Calculated properties

crystal  space group  functional  result
Ba3In2Ge2  Immm  DFT (r2SCAN)  conventional cell volume 485.2 Å³; number of formula units Z 2
2H-AlP  -  DFT-PBEsol  volume of the conventional unit cell 82.09 Å³; number of atoms in the cell 4; volume per atom 20.52 Å³
Ti4ZnN2  Cmcm  DFT (r2SCAN)  cell volume V (Z = 4) 343.3 Å³
C6H7NO3  P21/m  PET-OMAD-S+D3(BJ) (machine-learned potential)  unit cell volume 304.4 Å³; number of atoms in the cell 34